F-terminated diamond (001) contacted by NiAs by r2SCAN meta-GGA → specific interface energy γ_i -3.37 J m⁻²
Si (110) contacted by YIr by r2SCAN meta-GGA → specific interface energy γ_i 0.08 J m⁻²
AlGaN₂ (0001) contacted by Ag₃Sn by r2SCAN meta-GGA → specific interface energy γ_i 1.34 J m⁻²
InAlP₂ (110) contacted by C₄₉-TiSi₂ by r2SCAN meta-GGA → specific interface energy γ_i 1.11 J m⁻²